Computed values

r²SCAN gives Hg2O7Sb2 [Fd-3m, No. 227] a shear modulus of 81.1 GPa, a Young's modulus of 211 GPa, a Poisson ratio of 0.30, a density of 8.94 g/cm³, a hydrostatic bulk modulus of 177 GPa and a universal anisotropy index of 0.02.
r²SCAN predicts that CGa2Ta4 [Pbam, No. 55] has a shear modulus of 119 GPa, a Young's modulus of 299 GPa, a Poisson ratio of 0.25, a density of 13.2 g/cm³, a hydrostatic bulk modulus of 201 GPa and a universal anisotropy index of 0.14.